Simulation summary

TiTa<sub>2</sub>W<sub>8</sub> [C2/m, monoclinic]
functional: MACE-MPA-0 (machine-learned potential)
cell volume V: 361.6 Å³
number of formula units Z: 2